Computed values

Crystal, Symmetry, Method, Magnetic moment [μB per formula unit]
Al2ZnNaN3, Pbca, r2SCAN+rVV10, 0.00